Calculated properties

Calculations on a neutral missing germanium atom (site 1 of 2) in Si4CGe3 in Pmm2 (periodic cell with 32 atoms) with HSE06 yield a computed largest eigenvalue gap in the neighborhood of the Fermi level of 0.338 eV and a computed energy of the lowest unoccupied state relative to the highest occupied state of 0.338 eV.